{"formula": "Ga2 Pd1 Y2", "sg": "C2/m, no. 12", "xc": "r2SCAN", "elastic constant (C46) [GPa]": 8.8}
{"formula": "ScInS2", "sg": "P63/mmc", "case": "-3% biaxial strain in the (0001) plane", "xc": "PBEsol", "remark": "without LO-TO splitting", "highest zone-center phonon frequency [cm-1]": 386}
{"formula": "MnIn2", "sg": "P4/mmm", "xc": "r2SCAN", "formation energy [eV/atom]": 0.0}
{"formula": "In2Si2O7", "sg": "C2/m", "case": "electrons", "xc": "r²SCAN+SOC", "Seebeck coefficient at 900 K (doping 1e+18 per cm³) [μV/K]": -514, "Seebeck coefficient at 900 K (doping 1e+19 per cm³) [μV/K]": -318, "Seebeck coefficient at 900 K (doping 1e+20 per cm³) [μV/K]": -140}
{"formula": "Ca5 Ni2 Sb1", "sg": "I4/mcm, no. 140", "xc": "r2SCAN", "shear modulus [GPa]": 19.8, "Young's modulus [GPa]": 50.6, "Poisson ratio": 0.28, "density [g/cm³]": 3.38, "hydrostatic bulk modulus [GPa]": 37.3, "universal anisotropy index": 0.89}
{"formula": "SnSi3", "sg": "Pmmn", "case": "-1.5% uniaxial strain along [010]", "xc": "mTASK", "theoretical band gap [eV]": 0.9}
{"formula": "2H-cuprous aluminate", "case": "Va_O defect", "xc": "r²SCAN with HSE06 band edges", "remark": "further charges may be stable", "transition level above valence band (+2/+1) [eV]": 0.53, "transition level below conduction band (+2/+1) [eV]": 2.97, "transition level above valence band (+1/0) [eV]": 1.10, "transition level below conduction band (+1/0) [eV]": 2.40}
{"formula": "YPdGa2Al", "sg": "I-4m2", "xc": "r2SCAN", "plasma frequency [eV]": 4.72, "rms Fermi velocity [×10⁵ m/s]": 6.30, "resistivity times mean free path [×10⁻¹⁶ Ω m²]": 15.0, "lowest plasma frequency [eV]": 4.65, "highest plasma frequency [eV]": 4.76, "resistivity times mean free path along best axis [×10⁻¹⁶ Ω m²]": 13.4}
{"formula": "ZrN/ZnSe(110)", "xc": "r²SCAN with HSE06 band edges", "remark": "this method failed a lab check: a barrier's change between two contacts on one III–V crystal; this method failed a lab check: a barrier's change between two nitrides or other such compounds on Si or Ge", "electron barrier [eV]": 0.274, "hole barrier [eV]": 2.02}
{"formula": "Zn2CoTa2O8", "sg": "C2/c", "xc": "r²SCAN+U and HSE06", "strongest infrared line [cm-1]": 635, "strongest infrared line's intensity [km/mol]": 1246, "total infrared intensity [km/mol]": 11840, "highest polar longitudinal frequency [cm-1]": 847}
{"formula": "C12H14Br2CuN2", "sg": "P2_1/c, no. 14", "xc": "r²SCAN+rVV10", "nearest neighbours (H–C) [Å]": 1.08, "nearest neighbours (N–C) [Å]": 1.34, "nearest neighbours (C–C) [Å]": 1.38, "nearest neighbours (N–Cu) [Å]": 1.99, "nearest neighbours (Cu–Br) [Å]": 2.45}
{"formula": "Si3 Th2", "sg": "P6/mmm, no. 191", "xc": "r2SCAN", "bulk modulus [GPa]": 99}